DFT results

r²SCAN with HSE06 band edges predicts that the point defect N_O in langasite-type La3Ga5SnO14 (Wyckoff site 6g, x = 0.08, y = 0.23, z = 0.76, growth conditions minimizing the defect's E_form) (remark: By its imaginary polar vibration the perfect crystal would distort at 0 K, and these numbers are for the undistorted form) has a formation energy ΔEf with the Fermi level at the center of the bandgap of 2.55 eV.

r²SCAN+rVV10 with HSE06 band edges gives the point defect Va_Te in Ba5SnTe6 [No. 12] (4i, frac. coords. 0.26 0 0.74, growth conditions minimizing the defect's E_form) (remark: further charges may be stable) a formation energy ΔEf with the Fermi level at the center of the bandgap of 2.37 eV.

r²SCAN with HSE06 band edges predicts that the point defect F_O in ordered Zr0.5Ti0.5O2 [No. 13] (Wyckoff site 4g, x = 0.24, y = 0.08, z = 0.59, growth conditions minimizing the defect's E_form) (remark: further charges may be stable) has a formation energy ΔEf with the Fermi level at the center of the bandgap of -1.21 eV.

r²SCAN with HSE06 band edges gives the point defect Va_Ag in La3AgSiS7 [No. 173] (at the chemical potential limit most favorable to the defect) a formation energy ΔEf with the Fermi level at the center of the bandgap of -0.03 eV.

r²SCAN with HSE06 band edges gives interstitial Ca in Ca3SiO [Pnma] (in the growth that favours it most) (remark: further charges may be stable) a formation energy ΔEf with the Fermi level at the center of the bandgap of 4.40 eV.

r²SCAN with HSE06 band edges predicts that the point defect Nd_Mg in chalcopyrite magnesium silicon arsenide (at the chemical potential limit most favorable to the defect) has a formation energy ΔEf with the Fermi level at the center of the bandgap of 2.00 eV.

r²SCAN with HSE06 band edges gives the point defect Bi_Sc in bismuth scandium oxide [No. 161] (at the chemical potential limit most favorable to the defect) (remark: further charges may be stable) a formation energy ΔEf with the Fermi level at the center of the bandgap of 0.81 eV.

r²SCAN with HSE06 band edges predicts that the point defect N_O in Nb2P4O15 [No. 4] (2a site (0.48, 0.77, 0.72), most favorable growth conditions for the defect) has a formation energy ΔEf with the Fermi level at the center of the bandgap of 2.75 eV.

r²SCAN with HSE06 band edges predicts that the point defect Ga_Al in Zn3GaAlSe6 [No. 146] (at the chemical potential limit most favorable to the defect) has a formation energy ΔEf with the Fermi level at the center of the bandgap of 0.01 eV.

r²SCAN with HSE06 band edges gives the point defect Mg_Ga in ordered In0.5Ga0.5N [No. 26] (chemical potentials set by the host's decomposition products) a formation energy ΔEf with the Fermi level at the center of the bandgap of 0.96 eV.

r²SCAN with HSE06 band edges gives the point defect Va_F in SrCuSF [No. 129] (at the chemical potential limit most favorable to the defect) a formation energy ΔEf with the Fermi level at the center of the bandgap of 1.92 eV.

r²SCAN with HSE06 band edges gives the point defect Va_Cd in wurtzite-stannite Cu2CdSiSe4 (at the chemical potential limit most favorable to the defect) (remark: further charges may be stable) a formation energy ΔEf with the Fermi level at the center of the bandgap of 0.75 eV.

r²SCAN with HSE06 band edges predicts that the point defect O_i in CaPdP2O7 [No. 74] (at the chemical potential limit most favorable to the defect) (remark: further charges may be stable) has a formation energy ΔEf with the Fermi level at the center of the bandgap of 2.93 eV.

r²SCAN with HSE06 band edges gives the point defect N_O in lithium niobate-type magnesium metatitanate (at the chemical potential limit most favorable to the defect) a formation energy ΔEf with the Fermi level at the center of the bandgap of 2.38 eV.

r²SCAN+rVV10 with HSE06 band edges predicts that the point defect P_S in HgIn4P4S [No. 160] (at the chemical potential limit most favorable to the defect) has a formation energy ΔEf with the Fermi level at the center of the bandgap of 0.54 eV.

r²SCAN with HSE06 band edges gives the point defect Sb_Te in MgTeO4 [No. 13] (chemical potentials set by the host's decomposition products) (remark: further charges may be stable) a formation energy ΔEf with the Fermi level at the center of the bandgap of 1.43 eV.

r²SCAN with HSE06 band edges gives the point defect Ni_Zn in Zn3TeS2 [No. 9] (4a site (0.04, 0.4, 0.03), most favorable growth conditions for the defect) a formation energy ΔEf with the Fermi level at the center of the bandgap of 0.47 eV.

r²SCAN with HSE06 band edges gives the point defect H_i in BaHf2O5 [No. 12] (at the chemical potential limit most favorable to the defect) a formation energy ΔEf with the Fermi level at the center of the bandgap of 0.46 eV.

r²SCAN with HSE06 band edges predicts that the point defect Zr_Sc in CuScHfS4 [No. 74] (at the chemical potential limit most favorable to the defect) (remark: further charges may be stable; Its formation energy is below zero at every Fermi level, so either the crystal takes up this defect in bulk, or a competing phase that would limit it isn't listed) has a formation energy ΔEf with the Fermi level at the center of the bandgap of -0.59 eV.

r²SCAN with HSE06 band edges predicts that the point defect F_O in ordered Ge0.25Si0.75O2 [No. 154] (Wyckoff position 6c at (0.06, 0.85, 0.56), growth conditions giving the defect its lowest formation energy) (remark: further charges may be stable) has a formation energy ΔEf with the Fermi level at the center of the bandgap of 1.30 eV.

r²SCAN+rVV10 with HSE06 band edges gives Se vacancy in AgCu2TaSe4 [P-42m] (in the growth that favours it most) a formation energy ΔEf with the Fermi level at the center of the bandgap of 3.00 eV.

r²SCAN with HSE06 band edges gives the point defect Va_S in ordered Cd0.25Zn0.75S [No. 215] (at the chemical potential limit most favorable to the defect) (remark: further charges may be stable) a formation energy ΔEf with the Fermi level at the center of the bandgap of 1.86 eV.

r²SCAN+rVV10 with HSE06 band edges gives the point defect Al_Ge in Tl2GeSe3 [No. 2] (at the chemical potential limit most favorable to the defect) (remark: further charges may be stable) a formation energy ΔEf with the Fermi level at the center of the bandgap of 0.08 eV.

r²SCAN with HSE06 band edges gives the point defect H_i in InSiO3 [No. 162] (at the chemical potential limit most favorable to the defect) a formation energy ΔEf with the Fermi level at the center of the bandgap of 1.25 eV.

r²SCAN with HSE06 band edges predicts that In on Cd's site in Cu4CdZnSn2S8 [P-42m] (in the growth that favours it most) has a formation energy ΔEf with the Fermi level at the center of the bandgap of 0.12 eV.

r²SCAN+rVV10 with HSE06 band edges gives the point defect O_S in anorpiment (diarsenic trisulfide) (2i, frac. coords. 0.24 0.38 0.25, growth conditions minimizing the defect's E_form) a formation energy ΔEf with the Fermi level at the center of the bandgap of 0.29 eV.

r²SCAN with HSE06 band edges gives the point defect Va_Ca in ilmenite-type calcium tin oxide (at the chemical potential limit most favorable to the defect) a formation energy ΔEf with the Fermi level at the center of the bandgap of 2.62 eV.

r²SCAN with HSE06 band edges predicts that the point defect N_Si in dibarium silicide [No. 62] (at the chemical potential limit most favorable to the defect) (remark: further charges may be stable) has a formation energy ΔEf with the Fermi level at the center of the bandgap of 1.27 eV.

r²SCAN with HSE06 band edges predicts that the point defect Mg_La in La2Ag2O2TeSe [No. 99] (1b position, fractional coordinates 0.5, 0.5, 0.6, optimal growth conditions for forming the defect) has a formation energy ΔEf with the Fermi level at the center of the bandgap of 0.86 eV.

r²SCAN with HSE06 band edges predicts that Al on Zn's site in 6H-ZnS [P63mc] (site 2b at 1/3 2/3 0.17, in the growth that favours it most) has a formation energy ΔEf with the Fermi level at the center of the bandgap of -0.33 eV.

r²SCAN with HSE06 band edges gives the point defect F_S in CuBS2 [No. 122] (at the chemical potential limit most favorable to the defect) a formation energy ΔEf with the Fermi level at the center of the bandgap of 2.08 eV.

r²SCAN with HSE06 band edges gives O vacancy in Zr2WO4(PO4)2 [Pbcn] (site 8d at 0.03 0.17 0.42, in the growth that favours it most) (remark: further charges may be stable) a formation energy ΔEf with the Fermi level at the center of the bandgap of 1.65 eV.